Simulation summary

Compound; Space group; System; Functional; Remark; Result
monoclinic Sb₂AsS₂; C2/m, No. 12; -; MS-PBEl; -; near-Fermi-level density of states (DOS, window half-width ≈ 0.4 eV) 0.026 states/eV per atom
trigonal Au₇P₁₀I; P3̄1m, No. 162; -; HSE06+SOC; -; "intrinsic electrical conductivity in the a direction divided by the relaxation time at 600 K 0.0029 ×10¹⁸ per Ω m s; intrinsic electrical conductivity in the a direction divided by the relaxation time at 900 K 0.069 ×10¹⁸ per Ω m s; relaxation-time-normalized electrical conductivity of the undoped crystal parallel to the c axis at 600 K 0.0028 ×10¹⁸ per Ω m s; relaxation-time-normalized electrical conductivity of the undoped crystal parallel to the c axis at 900 K 0.070 ×10¹⁸ per Ω m s"
Mo2PtNi; P4/mmm; -; PBEsol; -; formation energy from the elements -0.16 eV/atom
zero-dimensional perovskite Cs₄SnBr₆; -; -; r2SCAN+rVV10; -; "hull distance 0.0 meV/atom; E_coh 3.15 eV/atom; ρ 4.11 g/cm³; ΔH_f (incl. SOC) -1.737 eV/atom"
trigonal LiRuF₆; P312, No. 149; +3% biaxial strain parallel to (112̄0), zero out-of-plane strain; HSE06; -; lowest q = 0 optical phonon frequency ν_opt (minus sign if imaginary) 87.41 cm⁻¹
triclinic SrSb₂F₁₂; P1̄, No. 2; Sb-on-Sr antisite (Sb_Sr); DD-RSH-CAM; -; transition level ε(+/3+) measured down from the CBM 6.23 eV
θ-Al2O3; C2/m; Ga on Al's site next to a vacancy of O; r²SCAN; -; metastable transition level ε(0/+) measured from the VBM 1.68 eV
2H-WS₂; P6₃/mmc, No. 194; N-vacancy pair (N_S–V_W); HSE06; another spin is within 0.1 eV; net magnetic moment of the defect with charge -1 2 Bohr magnetons
trigonal Mg₅Ni₅Sb; P3m1, No. 156; -; r²SCAN; -; average volume per atom 14.9 Å^3/atom
hexagonal ZrAuAl; P6₃mc, No. 186; -; r²SCAN; -; "volume-normalised absorption cross-section of a small spherical particle in water over 400–700 nm 13 μm²/μm³; volume-normalised absorption cross-section of a small spherical particle in water over 700–1350 nm 3.5 μm²/μm³"
orthorhombic MnSnO₄; Cmmm, No. 65; -; r2SCAN+U; -; "shortest Mn–O bond length 1.89 Å; shortest Sn–O bond length 2.02 Å"
monoclinic Ca₂PdNbO₆; P2₁/m, No. 11; T = 300 K; r²SCAN; -; "lattice thermal conductivity along the a axis 5.1 W/(m·K); lattice contribution to the b-axis thermal conductivity 5.8 W/(m·K); c-axis phonon thermal conductivity k_ph 4.6 W/(m·K)"
Pd3Pt4Ge; I4/mmm; -; r²SCAN; -; "perceptual lightness L* 86; a* 2; b* coordinate in CIELAB colour space 5; C* (CIELAB color) 6"
rhombohedral HgZnSeS; R3m, No. 160; -; r2SCAN+rVV10 and r2SCAN; -; "maximum thickness-shear-mode (TSM) coupling coefficient k² 5.5 %; highest transverse thin-film piezoelectric coefficient e_31,f 0.50 C m⁻²; energy harvesting figure of merit in the optimum orientation 1.9 GPa"
Sn₀.₄₈₆Sr₀.₅₁₄Te; Fm3̄m, No. 225; chemically disordered alloy; r2SCAN+rVV10; -; formation energy from the elements -1.15 eV/atom
tetragonal CuCd₂AlTe₄; I4̄, No. 82; -; r²SCAN; -; clamped-ion permittivity ε_∞ computed with the r2SCAN functional 8.13